formula, symmetry, theory, result
CdPb2SeTe2, P3m1, r2SCAN, conventional cell volume 241.3 Å³; number of atoms in the cell 6
Li3PS4, I-42m, r2SCAN+rVV10, conventional cell volume (16 atoms) 308.0 Å³
MoOF3, Imm2, r2SCAN+U+rVV10, conventional cell volume (10 atoms) 125.9 Å³
ordered In0.8Ga0.2I, I4/m, r2SCAN+rVV10, conventional cell volume 787.6 Å³; number of atoms in the cell 20
3C-SiC, -, Tersoff (force field), conventional cell volume 82.84 Å³; number of formula units Z 4
Bi2Se2Te, R3m, rev-vdW-DF2, "conventional cell volume (hexagonal axes, 15 atoms) 460.7 Å³"
Pd4Cu5, I4/mmm, r2SCAN, conventional cell volume 236.3 Å³; number of atoms in the cell 18
Zr2Co3Ir, R-3m, r2SCAN, "conventional cell volume (hexagonal axes, Z = 3) 267.7 Å³"
MnZn3, P63/mmc, PBE, conventional cell volume 112.1 Å³; number of atoms in the cell 8
ordered Cs0.25Rb0.75GdO2, R-3m, HSE06, conventional cell volume (hexagonal axes) 871.1 Å³; number of atoms in the cell 48
CuAgBi2O4, C2/m, OFR2, conventional cell volume 274.8 Å³; number of formula units Z 2
NaLi2AgI4, I-42m, PBEsol, conventional cell volume 558.8 Å³; number of formula units Z 2
Na2MgSiO4, Pc, r2SCAN, conventional cell volume (16 atoms) 201.3 Å³
Y2Sc2Tl2O, I4/mmm, r2SCAN, conventional cell volume (14 atoms) 311.5 Å³
A15 V3Ge, Pm-3n, PBE, conventional cell volume 108.1 Å³; number of atoms in the cell 8
CaZrO3, Cm, vdW-DF2, conventional cell volume (30 atoms) 421.8 Å³
corundum-type In2O3, R-3c, r2SCANh, conventional cell volume (hexagonal axes) 378.6 Å³; number of formula units Z 6; volume per atom 12.62 Å³
LaCeInGe2, Cmmm, PBEsol, conventional cell volume (Z = 4) 486.0 Å³
U2Ir3Zn, P63/mmc, r2SCAN, conventional cell volume 209.4 Å³; number of formula units Z 2
In2GaN3, P3m1, r2SCAN, conventional cell volume (Z = 1) 85.40 Å³
In4ZnS3, P2/c, PBEsol, conventional cell volume 347.0 Å³; number of atoms in the cell 16
Cs2LiGaCl6, P-3m1, r2SCAN-L, conventional cell volume (Z = 1) 267.7 Å³
La3Zn9Al2, Immm, r2SCAN+rVV10, conventional cell volume 538.4 Å³; number of formula units Z 2
C11H11NO5, P-1, r2SCAN+rVV10, conventional cell volume (Z = 2) 498.4 Å³
WCuPtNi, I-4m2, PET-OMat-S (machine-learned potential), conventional cell volume (Z = 2) 107.7 Å³
Cr2Co, Fd-3m, HSE06, conventional cell volume (Z = 8) 264.4 Å³
InGaS2, P-6m2, PBE+D3(BJ), conventional cell volume 189.2 Å³; number of formula units Z 2
TiZrMo4, F-43m, r2SCAN, conventional cell volume 420.4 Å³; number of formula units Z 4; volume per atom 17.52 Å³
In3TeSe3, R-3, r2SCAN+rVV10, "conventional cell volume (hexagonal axes, Z = 6) 1242 Å³"
KCaInCl4, I4mm, r2SCAN+rVV10, conventional cell volume (Z = 2) 435.3 Å³; volume per atom 31.09 Å³
Ba2ZrW2N6, R-3m, r2SCAN, conventional cell volume (hexagonal axes) 593.0 Å³; number of formula units Z 3
Ba2V2Te2O11, P21/m, BLYP, conventional cell volume 611.7 Å³; number of formula units Z 2